NiBi4(100) (space group P4/nbm, #125), 9.7 Å thick film
functional: PBEsol+DMFT
Sommerfeld coefficient γ: 5.760 mJ/(mol K²)

Ta6Zn7 (space group R-3m)
functional: DFT (r2SCAN)
vibrational entropy at 50 K: 35 J/(mol K)
vibrational entropy at 100 K: 140 J/(mol K)
vibrational entropy at 200 K: 318 J/(mol K)
vibrational entropy at 298 K: 437 J/(mol K)
vibrational entropy at 600 K: 658 J/(mol K)
vibrational entropy at 1000 K: 822 J/(mol K)

MgAg2GeS4 (space group I-4, #82)
functional: PET-OMAD-S (machine-learned potential)
wavenumber of the lowest-lying optical phonon at the Brillouin zone centre (negative if imaginary): 36.92 cm^-1
coefficient of linear expansion at 300 K averaged over the three principal axes: 4.061 ×10⁻⁶ K⁻¹
heat-capacity-weighted average of the mode Grüneisen parameters at 300 K: 0.436
isobaric heat capacity at 300 K: 181.28 J/(mol K)
S(298.15 K): 268.48 J/(mol K)

orthorhombic GeS2 (space group Fdd2)
functional: r2SCAN+rVV10
vibrational entropy at 50 K: 12.0 J/(mol K)
vibrational entropy at 100 K: 31.2 J/(mol K)
vibrational entropy at 200 K: 63.6 J/(mol K)
vibrational entropy at 298 K: 88.2 J/(mol K)
vibrational entropy at 600 K: 136.8 J/(mol K)
vibrational entropy at 1000 K: 174.3 J/(mol K)
measured: standard entropy 87.4 J/(mol K) (orthorhombic, 298 K)

PuOsB4 (space group Pbam, #55)
functional: DFT (r2SCAN)
ΔE_hull: 5 meV atom⁻¹
energy of cohesion: 6.58 eV per atom
DOS(EF): 0.30 per eV per atom
Sommerfeld parameter γ from the bare DOS at EF: 4.32 mJ/(mol K²)
crystallographic density Dx: 12.81 g/cm³
ΔEf with SOC: -0.574 eV per atom

SrLa5In3 (space group P-62m)
functional: DFT (r2SCAN)
ΔE_hull: 1 meV atom⁻¹
energy of cohesion: 3.68 eV per atom
DOS(EF): 0.43 per eV per atom
Sommerfeld parameter γ from the bare DOS at EF: 9.00 mJ/(mol K²)
crystallographic density Dx: 6.17 g/cm³

tau-MnAl (space group P4/mmm)
functional: DFT (r2SCAN)
ΔE_hull: 0.0 meV atom⁻¹
energy of cohesion: 3.73 eV per atom
DOS(EF): 0.36 per eV per atom
Sommerfeld parameter γ from the bare DOS at EF: 1.70 mJ/(mol K²)
crystallographic density Dx: 4.90 g/cm³
measured: MnAl (τ (L1_0), P4/mmm): density 5.2 g/cm³

Ag12Al3Sn (space group P4/mmm, #123)
functional: DFT (r2SCAN)
ΔE_hull: 58 meV atom⁻¹
energy of cohesion: 3.03 eV per atom
DOS(EF): 0.31 per eV per atom
Sommerfeld parameter γ from the bare DOS at EF: 11.7 mJ/(mol K²)
crystallographic density Dx: 9.01 g/cm³
ΔEf with SOC: -0.001 eV per atom

Zr4RhZn (space group P4/mmm, #123)
functional: DFT (r2SCAN)
ΔE_hull: 0.0 meV atom⁻¹
energy of cohesion: 5.36 eV per atom
DOS(EF): 0.67 per eV per atom
Sommerfeld parameter γ from the bare DOS at EF: 9.42 mJ/(mol K²)
crystallographic density Dx: 7.45 g/cm³

Lu3TlC (space group Pm-3m)
functional: DFT (PBEsol)
wavenumber of the lowest-lying optical phonon at the Brillouin zone centre (negative if imaginary): 78.11 cm^-1
coefficient of linear expansion at 300 K averaged over the three principal axes: 8.537 ×10⁻⁶ K⁻¹
heat-capacity-weighted average of the mode Grüneisen parameters at 300 K: 1.316
isobaric heat capacity at 300 K: 116.00 J/(mol K)
S(298.15 K): 194.40 J/(mol K)

Na6PtGe2 (space group R-3m, #166)
functional: DFT (r2SCAN)
ΔE_hull: 14 meV atom⁻¹
energy of cohesion: 2.45 eV per atom
DOS(EF): 0.20 per eV per atom
Sommerfeld parameter γ from the bare DOS at EF: 4.14 mJ/(mol K²)
crystallographic density Dx: 3.67 g/cm³
ΔEf with SOC: -0.232 eV per atom

SrAgAs (space group P63/mmc, #194)
functional: DFT (PBEsol)
S(298.15 K): 127.38 J/(mol K)

BaMnSc2S5 (space group Pnnm, #58)
functional: PET-OMat, harmonic, on a structure that the potential relaxed and DFT didn't
upper-to-lower edge frequency ratio of the lowest phonon band gap (machine-learning potential, 1 if no gap): 1
zero-point vibrational energy (ZPVE) from a machine-learning interatomic potential: 35.2 meV atom⁻¹
vibrational entropy at 298 K from a machine-learning potential: 278.1 J/(mol K)

thallium manganese fluoride (TlMnF3) (space group Pm-3m, #221)
functional: r2SCAN+U
vibrational entropy at 50 K: 31.0 J/(mol K)
vibrational entropy at 100 K: 73.5 J/(mol K)
vibrational entropy at 200 K: 138.0 J/(mol K)
vibrational entropy at 298 K: 182.5 J/(mol K)
vibrational entropy at 600 K: 265.5 J/(mol K)
vibrational entropy at 1000 K: 328.5 J/(mol K)

Ce3Sn5 (space group Cmcm)
functional: DFT (r2SCAN)
ΔE_hull: 6 meV atom⁻¹
energy of cohesion: 4.24 eV per atom
DOS(EF): 0.82 per eV per atom
Sommerfeld parameter γ from the bare DOS at EF: 15.52 mJ/(mol K²)
crystallographic density Dx: 7.43 g/cm³
ΔEf with SOC: -0.709 eV per atom

Sr3Zn8Al3 (space group Immm, #71)
functional: DFT (r2SCAN)
ΔE_hull: 58 meV atom⁻¹
energy of cohesion: 2.23 eV per atom
DOS(EF): 0.43 per eV per atom
Sommerfeld parameter γ from the bare DOS at EF: 14.3 mJ/(mol K²)
crystallographic density Dx: 5.09 g/cm³

Eu2(AsO4)(CO3) (space group P-1, #2)
functional: DFT (r2SCAN)
ΔE_hull: 0.0 meV atom⁻¹
energy of cohesion: 5.57 eV per atom
DOS(EF): 0.93 per eV per atom
Sommerfeld parameter γ from the bare DOS at EF: 24.1 mJ/(mol K²)
crystallographic density Dx: 5.89 g/cm³

WCoP (space group P-62m, #189)
functional: DFT (r2SCAN)
ΔE_hull: 9 meV atom⁻¹
energy of cohesion: 5.72 eV per atom
DOS(EF): 0.64 per eV per atom
Sommerfeld parameter γ from the bare DOS at EF: 4.50 mJ/(mol K²)
crystallographic density Dx: 12.63 g/cm³
ΔEf with SOC: -0.347 eV per atom

BeB2O4 (space group P-1, #2)
functional: r2SCAN, quasi-harmonic to first order, at constant pressure, with the electrons' part, if any
constant-pressure heat capacity Cp at 300 K computed with the r2SCAN functional: 80.5 J/(mol K)

HfIrPtNi (space group Pmmm, #47), same cell size and shape as TiIrPtNi
functional: PBEsol+DMFT
Sommerfeld coefficient γ: 11.220 mJ/(mol K²)

SnVF2 (space group C2/m, #12)
functional: r2SCAN+U+rVV10
ΔE_hull: 268 meV atom⁻¹
DOS(EF): 0.17 per eV per atom
Sommerfeld parameter γ from the bare DOS at EF: 1.56 mJ/(mol K²)
crystallographic density Dx: 4.59 g/cm³
ΔEf with SOC: -1.979 eV per atom

scheelite scandium vanadate (ScVO4)
functional: DFT (r2SCAN)
constant-volume heat capacity at 50 K: 9.6 J/(mol K)
constant-volume heat capacity at 100 K: 39.6 J/(mol K)
constant-volume heat capacity at 200 K: 84.6 J/(mol K)
constant-volume heat capacity at 298 K: 108.6 J/(mol K)
constant-volume heat capacity at 600 K: 136.2 J/(mol K)
constant-volume heat capacity at 1000 K: 144.6 J/(mol K)

Nb3WO6 (space group R3, #146)
functional: PBEsol+DMFT
Sommerfeld coefficient γ: 19.37 mJ/(mol K²)

β-Cr2N (space group P-31m), +2% uniaxial strain along [1-100]
functional: PBEsol+DMFT
Sommerfeld coefficient γ: 12.312 mJ/(mol K²)

VCo4Ga3 (space group Cmcm, #63)
functional: PBEsol+DMFT
Sommerfeld coefficient γ: 39.816 mJ/(mol K²)

YCu3S3 (space group P-31m, #162)
functional: DFT (r2SCAN)
constant-volume heat capacity at 50 K: 54.6 J/(mol K)
constant-volume heat capacity at 100 K: 107.1 J/(mol K)
constant-volume heat capacity at 200 K: 149.8 J/(mol K)
constant-volume heat capacity at 298 K: 162.4 J/(mol K)
constant-volume heat capacity at 600 K: 171.5 J/(mol K)
constant-volume heat capacity at 1000 K: 173.6 J/(mol K)

D023-vanadium trialuminide (VAl3)
functional: DFT (r2SCAN)
ΔE_hull: 77 meV atom⁻¹
energy of cohesion: 4.12 eV per atom
DOS(EF): 0.49 per eV per atom
Sommerfeld parameter γ from the bare DOS at EF: 4.60 mJ/(mol K²)
crystallographic density Dx: 3.78 g/cm³

YTaPd6 (space group P4/mmm, #123)
functional: DFT (r2SCAN)
ΔE_hull: 18 meV atom⁻¹
energy of cohesion: 5.26 eV per atom
DOS(EF): 0.33 per eV per atom
Sommerfeld parameter γ from the bare DOS at EF: 6.16 mJ/(mol K²)
crystallographic density Dx: 11.69 g/cm³
ΔEf with SOC: -0.675 eV per atom

ZrV4W (space group F-43m, #216)
functional: PBEsol+DMFT
Sommerfeld coefficient γ: 30.876 mJ/(mol K²)

SrIr2Al3 (space group Cmcm, #63)
functional: DFT (r2SCAN)
ΔE_hull: 4 meV atom⁻¹
energy of cohesion: 5.29 eV per atom
DOS(EF): 0.37 per eV per atom
Sommerfeld parameter γ from the bare DOS at EF: 5.28 mJ/(mol K²)
crystallographic density Dx: 8.07 g/cm³
ΔEf with SOC: -0.806 eV per atom

Na3Cr3VSe8 (space group R-3m, #166)
functional: DFT (r2SCAN)
ΔE_hull: 25 meV atom⁻¹
energy of cohesion: 3.60 eV per atom
DOS(EF): 0.27 per eV per atom
Sommerfeld parameter γ from the bare DOS at EF: 9.4 mJ/(mol K²)
crystallographic density Dx: 4.62 g/cm³

La4BiSb2Se (space group P2/m, #10)
functional: r2SCAN+rVV10
ΔE_hull: 10 meV atom⁻¹
energy of cohesion: 5.12 eV per atom
DOS(EF): 0.30 per eV per atom
Sommerfeld parameter γ from the bare DOS at EF: 5.60 mJ/(mol K²)
crystallographic density Dx: 6.73 g/cm³
ΔEf with SOC: -1.653 eV per atom